DFT results

| Formula | Space group | Theory | Result |
|---|---|---|---|
| Au4InGa2 | R-3m | r2SCAN meta-GGA | unit-cell volume (hexagonal axes, 21 atoms) 428.6 Å³ |
| monoclinic Al7N2P2As3 | Cm | SevenNet-0 (machine-learned potential) | unit-cell volume (Z = 2) 506.4 Å³; volume per atom 18.09 Å³ |
| Zn3CdTe4 | P-43m | Stillinger-Weber (force field) | unit-cell volume 237.5 Å³; number of atoms in the cell 8 |
| monoclinic InSe | - | r²SCAN+D3(BJ) | unit-cell volume (Z = 4) 214.8 Å³ |
| orthorhombic La2Cu2O5 | Cmcm | r²SCAN+U+rVV10 | unit-cell volume (36 atoms) 469.4 Å³; volume per atom 13.04 Å³ |
| Ta3Al | Pm-3n | GGA-PBEsol | unit-cell volume (8 atoms) 136.7 Å³ |
| olivine-type Mg2GeSe4 | - | r2SCAN meta-GGA | unit-cell volume 672.6 Å³; number of formula units Z 4 |
| chalcopyrite AgAlS2 | - | PET-OMat-S (machine-learned potential) | unit-cell volume (16 atoms) 346.1 Å³; volume per atom 21.63 Å³ |
| Ga2TeS | Pmn21 | DFT-LDA | unit-cell volume 210.7 Å³; number of atoms in the cell 8 |
| monoclinic LaPO4 | - | HSE06 hybrid DFT | unit-cell volume 308.9 Å³; number of formula units Z 4 |
| monoclinic Cs4PdPtNi2H12 | C2/m | GGA-PBEsol | unit-cell volume (40 atoms) 655.4 Å³ |
| hexagonal MoCrAlC | P63mc | GGA-PBEsol | unit-cell volume (Z = 2) 95.65 Å³ |
| trigonal In3N2As | P3m1 | GGA-PBE | unit-cell volume 119.5 Å³; number of formula units Z 1 |
| trigonal RbNa11Rh6F36 | P3 | r2SCAN meta-GGA | unit-cell volume (Z = 1) 712.8 Å³ |
| ZnCl2 | R-3m | r2SCAN meta-GGA | unit-cell volume (hexagonal axes, 9 atoms) 199.8 Å³ |
| BaTe | R3m | PET-OMat-S (machine-learned potential) | unit-cell volume (hexagonal axes) 537.3 Å³; number of atoms in the cell 12 |